First-principles data

1. lanthanum hafnium phosphide La3HfP4 [Cmmm]: r2SCAN formation energy relative to the convex hull 69 meV atom⁻¹, E_coh 5.62 eV per atom, N(EF) 0.24 per eV per atom, bare Sommerfeld coefficient 4.56 mJ/(mol K²), D_calc 6.01 g/cm^3, SOC-corrected formation energy -1.657 eV per atom
2. intermetallic RhPt2Au [P4mm]: r2SCAN formation energy relative to the convex hull 71 meV atom⁻¹, E_coh 5.01 eV per atom, N(EF) 0.85 per eV per atom, bare Sommerfeld coefficient 7.96 mJ/(mol K²), D_calc 18.43 g/cm^3, SOC-corrected formation energy 0.043 eV per atom
3. calcium scandium hafnium arsenide Ca3ScHf2As6 [C2/m]: r2SCAN formation energy relative to the convex hull 15 meV atom⁻¹, E_coh 4.72 eV per atom, N(EF) 0.20 per eV per atom, bare Sommerfeld coefficient 5.8 mJ/(mol K²), D_calc 5.86 g/cm^3, SOC-corrected formation energy -1.371 eV per atom
4. intermetallic ScVSn [P4/nmm]: r2SCAN formation energy relative to the convex hull 58 meV atom⁻¹, E_coh 4.41 eV per atom, N(EF) 0.84 per eV per atom, bare Sommerfeld coefficient 5.94 mJ/(mol K²), D_calc 5.77 g/cm^3, SOC-corrected formation energy -0.423 eV per atom
5. intermetallic YScZn2 [P4/mmm]: r2SCAN formation energy relative to the convex hull 36 meV atom⁻¹, E_coh 3.13 eV per atom, N(EF) 0.90 per eV per atom, bare Sommerfeld coefficient 8.44 mJ/(mol K²), D_calc 5.32 g/cm^3
6. intermetallic Cu11Ga9 [C2/m]: r2SCAN formation energy relative to the convex hull 5 meV atom⁻¹, E_coh 3.53 eV per atom, N(EF) 0.23 per eV per atom, bare Sommerfeld coefficient 11.0 mJ/(mol K²), D_calc 8.05 g/cm^3
7. intermetallic HfMoPt4 [Pmmm]: PBEsol+DMFT linear specific heat coefficient γ 8.394 mJ/(mol K²)
8. Ni3RhPd [P-1]: r2SCAN formation energy relative to the convex hull 43 meV atom⁻¹, E_coh 4.66 eV per atom, N(EF) 1.05 per eV per atom, bare Sommerfeld coefficient 12.40 mJ/(mol K²), D_calc 10.43 g/cm^3
9. intermetallic Ti3RuCoCu [I4/mmm], -0.75% biaxial strain parallel to (001): PBEsol+DMFT linear specific heat coefficient γ 22.506 mJ/(mol K²)
10. amorphous Sb40As21Si9Se30: r2SCAN+rVV10 (remark: a learned potential made the glass) phonon entropy at 300 K 5.00 k_B per atom, ZPVE 26.7 meV atom⁻¹
11. La3Pd2B2N3 [I4/mmm]: r2SCAN formation energy relative to the convex hull 71 meV atom⁻¹, E_coh 5.88 eV per atom, N(EF) 0.38 per eV per atom, bare Sommerfeld coefficient 9.0 mJ/(mol K²), D_calc 7.52 g/cm^3
12. intermetallic Co3NiAl2 [Cm]: PBEsol+DMFT linear specific heat coefficient γ 34.362 mJ/(mol K²)
13. scandium titanium oxide ScTi2O5 [Cc]: r2SCAN+U S_vib at 100 K 21.6 J/(mol K), S_vib at 200 K 76.8 J/(mol K), S_vib at 298 K 130.4 J/(mol K), S_vib at 600 K 248.8 J/(mol K), S_vib at 1000 K 346.4 J/(mol K)
14. hafnium titanium nitride HfTi2N3 [Immm]: r2SCAN formation energy relative to the convex hull 32 meV atom⁻¹, E_coh 6.92 eV per atom, N(EF) 0.40 per eV per atom, bare Sommerfeld coefficient 5.64 mJ/(mol K²), D_calc 8.51 g/cm^3, SOC-corrected formation energy -1.901 eV per atom
15. niobium(II) oxide (NbO) [Pm-3m], uniaxially strained by +1.5% along [111]: PBEsol+DMFT linear specific heat coefficient γ 2.624 mJ/(mol K²) [measured: unstrained NbO (ordered defect NaCl, Pm-3m): Sommerfeld coefficient 2.48 mJ/(mol K²)]
16. scandium rhodium silicide Sc5Rh4Si6 [Immm]: r2SCAN formation energy relative to the convex hull 8 meV atom⁻¹, E_coh 5.73 eV per atom, N(EF) 0.45 per eV per atom, bare Sommerfeld coefficient 15.8 mJ/(mol K²), D_calc 5.45 g/cm^3
17. strontium zinc oxysulfide (SrZnOS) [Cmc2_1]: r2SCAN Cv (T = 50 K) 22.8 J/(mol K), Cv (T = 100 K) 50.8 J/(mol K), Cv (T = 200 K) 78.0 J/(mol K), Cv (T = 298 K) 88.0 J/(mol K), Cv (T = 600 K) 96.4 J/(mol K), Cv (T = 1000 K) 98.4 J/(mol K)
18. intermetallic YRuIn3 [Pm-3m]: r2SCAN formation energy relative to the convex hull 11 meV atom⁻¹, E_coh 3.94 eV per atom, N(EF) 0.30 per eV per atom, bare Sommerfeld coefficient 3.50 mJ/(mol K²), D_calc 8.35 g/cm^3
19. barium ruthenium rhodium arsenide BaRuRhAs2 [I-4m2]: r2SCAN formation energy relative to the convex hull 0.0 meV atom⁻¹, E_coh 4.81 eV per atom, N(EF) 0.41 per eV per atom, bare Sommerfeld coefficient 4.85 mJ/(mol K²), D_calc 7.58 g/cm^3
20. intermetallic CoNi4Al5 [P3m1], at p = 4 GPa: PBEsol+DMFT linear specific heat coefficient γ 21.99 mJ/(mol K²)
21. Sr2Mg5Ga3 [P-4m2]: r2SCAN formation energy relative to the convex hull 89 meV atom⁻¹, E_coh 2.29 eV per atom, N(EF) 0.41 per eV per atom, bare Sommerfeld coefficient 9.7 mJ/(mol K²), D_calc 3.31 g/cm^3
22. BaCa3Cu [Pm-3m]: r2SCAN formation energy relative to the convex hull 41 meV atom⁻¹, E_coh 2.45 eV per atom, N(EF) 0.66 per eV per atom, bare Sommerfeld coefficient 7.80 mJ/(mol K²), D_calc 2.67 g/cm^3
23. amorphous ZTO (Sn:Zn = 55:45): r2SCAN+rVV10 (remark: a learned potential made the glass) phonon entropy at 300 K 2.53 k_B per atom, ZPVE 64.6 meV atom⁻¹
24. intermetallic MnFePt14 [Amm2]: r2SCAN formation energy relative to the convex hull 79 meV atom⁻¹, E_coh 5.61 eV per atom, N(EF) 1.22 per eV per atom, bare Sommerfeld coefficient 46.1 mJ/(mol K²), D_calc 19.52 g/cm^3, SOC-corrected formation energy -0.140 eV per atom